Calculated properties

[r2SCAN+D3(BJ)] TaWSe2Te2 [P3m1]: unit-cell volume = 142.9 Å³, number of formula units Z = 1